We ran DFT (r2SCAN) on epsilon1-copper germanide (Pmmn) (+0.75% biaxial strain in the (001) plane) and found that its lowest q = 0 optical phonon frequency ν_opt (minus sign if imaginary) is 105.3 cm^-1. We ran DFT (r2SCAN) on CuBa2O3 (001) (Immm) (outermost layer BaO, subsurface CuO) and found that its average surface stress (fxx + fyy)/2 (positive in tension) is 1.9 N/m. When MgV2Te2O10 (P-1) is calculated with DFT (r2SCAN), the mean atomic volume is 12.1 Å3/atom. We ran r2SCAN+rVV10 on Y2AsSe (P4/mmm) and found that its plasma frequency ωp along a is 4.78 eV, its b-axis plasma energy ħω_p is 4.78 eV, its plasma frequency along the c axis is 5.00 eV and its plasma frequency maximized over polarization directions is 5.00 eV. We ran DFT (r2SCAN) on Fe3Re13 (Amm2) and found that its N(E) within ~0.4 eV of EF is 0.771 states/eV per atom, its spin polarization near EF is -5.51 % and its maximum local spin moment is 2.203 Bohr magnetons. We ran r2SCAN+rVV10 shifted to the HSE06 gap on Ga2Se5 (I4/m) and found that its theoretical absorption onset energy minus bandgap is 0.07 eV, its direct-transition absorption onset at α = 10 × 10⁴ cm⁻¹ is 2.68 eV, its direct-transition absorption coefficient α(589 nm) is 0.00 per μm and its ideal solar cell efficiency for a 0.5 μm thick absorber with direct absorption only is 14.5 %. We ran DFT (r2SCAN) on In6Mg5Sr (Cmmm) and found that its ΔHf is -0.19 eV/atom. We ran r2SCAN+rVV10 shifted to the HSE06 gap on alpha-dinitrogen tetroxide and found that its direct-transition absorption onset at α = 10 × 10⁴ cm⁻¹ is 5.59 eV, its direct-transition absorption coefficient α(589 nm) is 0.00 per μm and its ideal solar cell efficiency for a 0.5 μm thick absorber with direct absorption only is 0.0 %. We ran DFT (r2SCAN) on BiInHgSe (R3m) and found that its volumetric mass density is 7.274 g cm⁻³, its average distance from each atom to its closest neighbor is 2.731 Å, its a is 4.636 Å, its unit cell dimension c is 22.20 Å and its average of the 4 shortest interatomic distances from the Bi site is 2.860 Å. We ran hybrid DFT (HSE06) on the complex formed by a substitutional Sc impurity at the Ga site and a substitutional Ca impurity at the Ga site in gallium nitride (GaN) (remark: shallow levels aren't counted) and found that its highest thermodynamically stable charge state is 1 e and its lowest charge at which the defect is stable is -1 e. When MoSc2Ba3O9 (P-3m1) (at 600 K) is calculated with DFT (r2SCAN), the lattice thermal conductivity (κl) along [100] is 2.6 W/mK, the b-direction phonon thermal conductivity kph is 2.6 W/mK and the lattice thermal conductivity along the c axis is 2.7 W/mK. When BiPt2Y2 (P4/mbm) is calculated with DFT (r2SCAN), the absorption cross section per particle volume (C_abs/V) for a small sphere immersed in water, 400 to 700 nm is 17 μm²/μm³ and the absorption cross section per particle volume (C_abs/V) for a small sphere immersed in water, 700 to 1350 nm is 4.0 μm²/μm³.